First-principles data

open-framework Si (Si24), tungsten at a substitutional site (site 2 of 3), 1 out of 36 / BEEF-vdW (remark: doubtful: it includes the strain energy of another functional's geometry) / energy of substitution 3.75 eV
YFClI [R3m] / HSE06+D3(BJ) / lowest ω_opt(Γ) (< 0 if imaginary) 91.85 cm⁻¹
Ru2Pt3 [R-3m], palladium dopant on a platinum site (next to 12 Pt), 1 out of 21 / PBEsol / electronic DOS in a window of about ±0.4 eV centered on the Fermi energy 1.059 states/eV per atom
Mg2NiCu [Fm-3m] / revTPSS / volume per atom 14.3 Å3/atom
ScNb2O6 [P21/c] / r²SCAN-L / electronic DOS in a window of about ±0.4 eV centered on the Fermi energy 0.412 states/eV per atom
BaZn2 [C2/c] / r2SCAN / reflectance at 450 nm 62 % / reflectance at 550 nm 56 % / reflectance at 633 nm 53 % / reflectance at 650 nm 53 %
junction between InxGa1−xSb (x = 0.25) and InxAl1−xSb (x = 0.125), strained to In0.25Al0.75Sb (001) / HSE06 + spin-orbit coupling / CBM of the second layer relative to the first layer 0.767 eV / VBM of the first layer relative to the second layer 0.396 eV / theoretical energy gap of the first layer 0.244 eV / theoretical energy gap of the second layer 1.41 eV
WSi2N4/HfSe2 vdW heterojunction / r²SCAN+rVV10 / adhesion energy 16.76 meV/Å^2 / van der Waals gap 3.383 angstrom / interface dipole potential step -0.118 eV
La3BiO6 [R-3] / r2SCAN / shear modulus 41 GPa / Young's modulus E 110 GPa
La2YSb2(100) [P4/mbm], 12.5 Å thick film / r2SCAN / electron work function 3.24 eV
BaIr2GaSi [P4/nmm] / r2SCAN / Ba 5d contribution to N(EF) in states per eV per Ba atom 0.31 / Ir 5d contribution to N(EF) in states per eV per Ir atom 0.31 / Ga 4s contribution to N(EF) in states per eV per Ga atom 0.079 / Ga 4p contribution to N(EF) in states per eV per Ga atom 0.20 / Si 3p contribution to N(EF) in states per eV per Si atom 0.19
Co contact on ZnO(10-10) / r²SCAN with HSE06 band edges (remark: this method failed its lab check) / φBn 0.02 eV / φBp 2.48 eV
Sr3PdCu [P21/m] / r2SCAN / optical absorption per unit volume of a small spherical particle in water between 400 and 700 nm 35 μm²/μm³ / optical absorption per unit volume of a small spherical particle in water between 700 and 1350 nm 9.4 μm²/μm³
rutile SnO2 [P42/mnm], Cu on Sn's site, in the growth that favours it most / r²SCAN with HSE06 band edges / defect formation energy at the valence band maximum (q = -1) 4.27 eV / defect formation energy at the valence band maximum (q = -2) 7.23 eV
AgInTe2 [Pna21] / r²SCAN+rVV10 / shear modulus 13.3 GPa / Young's modulus E 36.2 GPa / ν 0.36 / density 5.93 g/cm³ / hydrostatic bulk modulus 43.9 GPa / universal anisotropy 0.30 [experimental value: AgInTe2 (chalcopyrite, I-42d): density 6.12 g/cm³ (X-ray), bulk modulus 29.6 GPa]
Cu2TiS3 [C2/m], conduction electrons / HSE06 + spin-orbit coupling / largest ratio of power factor to scattering time at room temperature 8.3 ×10¹⁰ W/(m K² s) / largest ratio of power factor to scattering time at 600 K 18 ×10¹⁰ W/(m K² s) / largest ratio of power factor to scattering time at 900 K 23 ×10¹⁰ W/(m K² s)